Calculated properties

When Ag3AuS2 (No. 166) is calculated with r2SCAN meta-GGA, the cell volume (hexagonal axes) is 458.5 Å³, the number of formula units Z is 3 and the volume per atom is 25.47 Å³.